[r2SCAN] Y0.375Gd0.625NbO4 [C2/c, #15], random solid solution: symmetric Margules parameter W = 0.017 eV per shared site, crystallographic density Dx = 6.36 g/cm³, excess volume over the linear Vegard interpolation between end members = 0.0 %
[r2SCAN] Gd0.5Y1.5WO6 [P212121], random alloy: symmetric Margules parameter W = 0.012 eV per shared site, crystallographic density Dx = 6.92 g/cm³, excess volume over the linear Vegard interpolation between end members = 0.0 %